Calculated properties

MnFeCoNi5 intermetallic (Pmmm) was studied in DFT (PBE), where its magnetic moment equals 10.40 μB per formula unit.

Ba2CrTaO6 (barium chromium tantalum oxide) (Fm-3m) was studied in DFT (PBEsol) (remark: not the ground state), where its total magnetic moment per formula unit equals 3.0 μB.

Cr3Pb3STe5 (Cm) was studied in HSE06 hybrid DFT (remark: another spin order may be lower), where its net moment equals 12.0 μB/formula unit.

CeHfAsO6 (P312) was studied in r2SCAN meta-GGA (remark: the magnetic order is undecided), where its total spin moment equals 1.00 μB/formula unit.

Within r2SCAN meta-GGA, Y2C electride (R-3m) is found to have a total magnetic moment of 0.29 μB per formula unit.

CaMgIn (P-62m) was studied in DFT (PBE), where its net magnetisation per formula unit equals 0.00 μB.

Within PW91, Ba2LaIrO6 (R-3) is found to have a magnetic moment of 2.00 μB/formula unit.

Cs2CrClBr5 (I4mm) was studied in LAK (remark: another spin order may be lower), where its magnetic moment per formula unit equals 1.96 μB.

NbN2 (Cmce) was studied in r2SCAN meta-GGA, where its total magnetic moment equals 0.00 μB per formula unit.

Within r2SCAN meta-GGA, NaLiNb2O6 (sodium lithium niobium oxide) (Pc) is found to have a magnetic moment of 0.00 μB/formula unit.

Within r2SCAN meta-GGA, Na3Pd intermetallic (Fm-3m) is found to have a net magnetic moment of 0.00 μB/formula unit.

Within r2SCAN meta-GGA, Ag16Mg7ZnGe8O32 (I-4) is found to have a magnetic moment of 0.00 μB per formula unit.

cubic YOF (F-43m) was studied in PBE0, where its net moment equals 0.00 μB/formula unit.

K3P (P63/mmc) was studied in DFT (PBE), where its total magnetic moment equals 0.00 μB per formula unit.

Ca3Co3Fe2O12 (calcium cobalt iron oxide) (Ia-3d) was studied in r2SCAN+U, where its magnetic moment equals 5.0 μB per formula unit.

Au2MnSiSe4 (I-42m) was studied in HSE06 hybrid DFT (remark: another spin order may be lower), where its magnetic moment per formula unit equals 5.00 μB.